Calculated properties

r2SCAN+rVV10 gives C₆H₈N₁₀O₁₁ in P1̄ a ΔE_hull of 648 meV atom⁻¹, a cohesion energy of 4.30 eV per atom and a mass density of 1.93 g/cm3.
r2SCAN+rVV10 with HSE06 band edges predicts that R-3m CuRhO2(10-14) on Fd-3m Ag2MoO4(110) has a band offset VBM(film) − VBM(substrate) of -0.0988 eV and a band offset CBM(film) − CBM(substrate) of -1.30 eV.
MACE-MPA-0 (machine-learned potential) predicts that InAl₃N₃As in R3m (ε_biax = -0.75% in the (0001) plane) has a softest optical mode frequency at q = 0 (negative if unstable) of 65.63 1/cm.
r2SCANh predicts that NaCuTe in P4/nmm has a net magnetization of 0.0 Bohr magnetons per atom.
r2SCAN+rVV10 predicts that amorphous germanium-silicon-antimony-selenium (20 at.% Ge, 16 at.% Si, 7 at.% Sb and 57 at.% Se) (remark: a learned potential made the glass; this method failed its lab check; its conductivities tend to be low) has an AF thermal conductivity at room temperature of 0.160 W/mK and a thermal diffusivity D at room temperature of 0.120 mm²/s.
HSE06 predicts that Zn_{Ga}-As_{N} in hexagonal gallium nitride (remark: As_N–Zn_Ga can rearrange into a lower defect; shallow levels aren't counted) has a lower limit of the stable charge-state range of -1 e.
r2SCAN+rVV10 gives Rb₄ZnSb₂ in R3̄m a ΔE_hull of 8 meV atom⁻¹, a cohesion energy of 2.05 eV per atom, a mass density of 3.33 g/cm3 and a formation energy with SOC of -0.537 eV per atom.
PBEsol gives BaAg₂GaGe(100) surface in P4/nmm (slab thickness = 9.1 Å) an E_vac − EF of 3.6 eV.